{"compound": "EuNi2P2", "space_group": "I4/mmm, #139", "method": "r2SCAN", "second-order elastic constant C11 [GPa]": 245, "second-order elastic constant C12 [GPa]": 52.6, "second-order elastic constant C13 [GPa]": 74.3, "second-order elastic constant C33 [GPa]": 159, "second-order elastic constant C44 [GPa]": 98.8, "second-order elastic constant C66 [GPa]": 61.4}
{"compound": "Ti2CS", "space_group": "P63/mmc", "method": "r2SCAN0", "second-order elastic constant C33 [GPa]": 410, "second-order elastic constant C44 [GPa]": 175, "second-order elastic constant C66 [GPa]": 114}
{"compound": "Li5Fe3O2F10", "space_group": "P1, #1", "method": "r2SCAN+U shifted to the HSE06 gap", "index of refraction at 32° to the b-axis for a wavelength of 589 nm": 1.61, "principal refractive index at 589 nm (axis inclined 11° to c)": 1.62, "refractive index n at 13° from [100] (λ = 589 nm)": 1.75}
{"compound": "Cs2AuBr", "space_group": "R3m", "method": "r2SCAN", "atomic volume [Å³ per atom]": 48.4}
{"compound": "HfCuAl", "space_group": "P4/nmm", "method": "SevenNet-l3i5 (machine-learned potential)", "K0 [GPa]": 128}
{"compound": "La3CuAg3", "space_group": "Imm2, #44", "method": "r2SCAN", "4d orbital population per Ag atom (occupied states)": 9.7, "centroid of the occupied Ag 4d PDOS (EF = 0) [eV]": -5.22}
{"compound": "C16H11AgN4O3", "space_group": "P-1, #2", "method": "r2SCAN+rVV10", "enthalpy of formation [eV atom⁻¹]": 0.10}
{"compound": "CsMgSbTe3 (010) surface", "space_group": "Cmc21, #36", "method": "r2SCAN+rVV10", "γ_surf [J/m2]": 0.26}
{"compound": "NaTaN2", "space_group": "R-3m, #166", "method": "HSE06", "computed Eg [eV]": 2.25}
{"compound": "AuAlTe2", "space_group": "Ibam, #72", "system": "electrons", "method": "r2SCAN + SOC", "(PF/τ)_max (900 K, abs(S) ≥ 100 μV/K) [×10¹⁰ W/(m K² s)]": 10}
{"compound": "WSeS", "space_group": "P-6m2, #187", "system": "V_W, Wyckoff 1d, x = 1/3, y = 2/3, z = 0.5, chemical potentials most favourable to this defect", "method": "r2SCAN+rVV10 with HSE06 band edges", "defect formation energy with EF halfway between the VBM and CBM [eV]": 3.52}
{"compound": "Ba3SrNb2O9", "space_group": "P63/mmc, #194", "method": "HSE06", "computed direct band gap [eV]": 4.96, "computed band-gap energy (incl. SOC) [eV]": 4.95}
{"compound": "amorphous Si95Ti5 oxide", "method": "r2SCAN+rVV10", "remark": "a learned potential made the glass; the cells have voids", "optical dielectric constant": 2.19, "static dielectric constant κ": 3.99}
{"compound": "AgGaS2", "space_group": "Pna21, #33", "system": "Ag_Ga", "method": "r2SCAN with HSE06 band edges", "(−/2−) defect level above the top of the valence band [eV]": 1.53, "(−/2−) defect level below the bottom of the conduction band [eV]": 0.85}
{"compound": "LiReO3", "space_group": "R3c", "method": "r2SCAN", "minimum Re–O interatomic distance [Å]": 1.93, "minimum Li–O interatomic distance [Å]": 2.00}
{"compound": "RbCaBr2F", "space_group": "P4/mmm, #123", "method": "r2SCAN+rVV10", "electron effective mass [m0]": 0.38}
{"compound": "LiU3O8", "space_group": "Amm2", "system": "at 300 K", "method": "r2SCAN+U", "intragranular κ_lat along the a axis (grain size 100 nm) [W m-1 K-1]": 7.5, "b-axis lattice thermal conductivity of a single 100 nm grain [W m-1 K-1]": 2.5, "lattice thermal conductivity along the c axis within a single 100 nm grain [W m-1 K-1]": 2.9}
{"compound": "La2Mg12In7", "space_group": "P-3, #147", "method": "r2SCAN", "K0 [GPa]": 45}
{"compound": "Rb2CoFeSe4", "space_group": "Fddd, #70", "method": "r2SCAN+rVV10", "N_3d(EF) of Co in states/(eV·Co atom)": 2.01, "N_3d(EF) of Fe in states/(eV·Fe atom)": 0.12, "N_4p(EF) of Se in states/(eV·Se atom)": 0.40}
{"compound": "CoPtNpO6", "space_group": "P-31c, #163", "method": "r2SCAN+U", "O quadrupolar coupling constant CQ (absolute value) [MHz]": 6.85, "highest NQR transition frequency for O [MHz]": 1.88}
{"compound": "LaPt3AuB", "space_group": "P6/mmm, #191", "method": "r2SCAN", "remark": "metallic, and in good metals electrons carry most of the heat", "Pugh's ratio B/G": 3.12, "vl [km/s]": 4.02, "transverse sound velocity [km/s]": 1.91, "average sound velocity [km/s]": 2.15, "Debye temp. [K]": 248, "minimum lattice thermal conductivity [W m-1 K-1]": 0.66}
{"compound": "Ba2Pt3InSn4", "space_group": "P-4m2", "method": "r2SCAN", "In quadrupolar coupling constant CQ (absolute value) [MHz]": 198, "highest NQR transition frequency for In [MHz]": 33.0}
{"compound": "Ti2V3Si4", "space_group": "P21/c", "method": "r2SCAN", "remark": "metallic, and in good metals electrons carry most of the heat", "Pugh's ratio B/G": 1.50, "vl [km/s]": 8.38, "transverse sound velocity [km/s]": 4.98, "average sound velocity [km/s]": 5.52, "Debye temp. [K]": 687, "minimum lattice thermal conductivity [W m-1 K-1]": 1.8}
{"compound": "C6H4O2N2", "space_group": "P-1, #2", "method": "HSE06", "computed Eg [eV]": 2.68}